Simulation summary

When Zr$_3$Zn intermetallic in Pmma, no. 51 is calculated with r²SCAN, the cell volume is 166.6 Å³ and the number of atoms in the cell is 8.

We ran PBE+D3 on the aluminum gallium phosphide AlGaP$_2$ in P4/mmm, no. 123 and found that its cell volume is 65.83 Å³, its number of formula units Z is 1 and its volume per atom is 16.46 Å³.

We ran SCAN+rVV10 on AgH$_4$WNS$_4$ in I$\bar{4}$, no. 82 and found that its cell volume is 362.3 Å³ and its number of formula units Z is 2.

When KAsCO in R3m, no. 160 is calculated with LDA, the cell volume (hexagonal axes, 12 atoms) is 286.7 Å³.

When TaSiC2 in I-42d is calculated with PET-OMAD-S (machine-learned potential), the cell volume is 194.0 Å³, the number of atoms in the cell is 16 and the volume per atom is 12.12 Å³.

We ran rev-vdW-DF2 on the bismuth indium telluride BiInTe$_3$ in Cm, no. 8 and found that its cell volume is 330.7 Å³, its number of formula units Z is 2 and its volume per atom is 33.07 Å³.

When the barium vanadium selenide Ba$_2$VSe$_4$ in P2$_1$/m, no. 11 is calculated with r²SCAN+rVV10, the cell volume is 421.4 Å³, the number of atoms in the cell is 14 and the volume per atom is 30.10 Å³.

When Sn$_3$Si$_3$Ge$_2$ in Cm, no. 8 is calculated with r²SCAN, the cell volume is 416.6 Å³, the number of formula units Z is 2 and the volume per atom is 26.04 Å³.

When V2W4O17 in C2/m is calculated with r²SCANh, the cell volume is 1268 Å³ and the number of formula units Z is 4.

We ran r²SCAN+SOC on MAX-phase Zr$_2$GaC and found that its cell volume is 136.1 Å³, its number of formula units Z is 2 and its volume per atom is 17.01 Å³.

When Pb$_{31}$SbSe$_{32}$ in R3m, no. 160 is calculated with r²SCAN+rVV10, the cell volume (hexagonal axes, Z = 3) is 5558 Å³.

When cubic K$_2$SiF$_6$ in Fm$\bar{3}$m, no. 225 is calculated with LDA, the cell volume is 476.8 Å³, the number of formula units Z is 4 and the volume per atom is 13.25 Å³.

When Cd$_3$MgS$_3$Se in R3m, no. 160 is calculated with r²SCAN, the cell volume (hexagonal axes) is 612.2 Å³ and the number of formula units Z is 3.

We ran HSE on Cd$_4$Si$_2$O$_7$F$_2$ in P2$_1$/c, no. 14 and found that its cell volume (Z = 4) is 792.6 Å³.

When the zirconium boride ZrB$_8$ in Cm, no. 8 is calculated with r²SCAN, the cell volume is 1182 Å³, the number of formula units Z is 16 and the volume per atom is 8.210 Å³.

When Ta3Li2 in I4/mmm is calculated with HSE, the cell volume (Z = 2) is 174.3 Å³.

When the manganese telluride MnTe$_2$ in Pa$\bar{3}$, no. 205 is calculated with LDA, the cell volume is 243.6 Å³ and the number of formula units Z is 4.

When Ti$_2$InC MAX phase is calculated with GGA-PBEsol, the cell volume is 117.4 Å³ and the number of formula units Z is 2.

When Ba$_3$Pd$_2$ intermetallic in P$\bar{3}$m1, no. 164 is calculated with r²SCAN, the cell volume (5 atoms) is 206.9 Å³ and the volume per atom is 41.38 Å³.

We ran EAM (force field) on Co6PtNi in P-6m2 and found that its cell volume is 90.82 Å³ and its number of formula units Z is 1.

We ran r²SCAN on the lithium niobium oxide Li$_7$Nb$_2$O$_8$ in P$\bar{1}$, no. 2 and found that its cell volume is 165.9 Å³, its number of formula units Z is 1 and its volume per atom is 9.760 Å³.

When the lanthanum yttrium selenide LaYSe$_4$ in C2/m, no. 12 is calculated with r²SCAN, the cell volume (24 atoms) is 685.9 Å³ and the volume per atom is 28.58 Å³.

When AgZn2GaS2Se2 in Cm is calculated with SevenNet-0 (machine-learned potential), the cell volume is 368.8 Å³ and the number of formula units Z is 2.

When ilmenite NaSbO3 in R-3 is calculated with r²SCAN, the cell volume (hexagonal axes, 30 atoms) is 387.2 Å³ and the volume per atom is 12.91 Å³.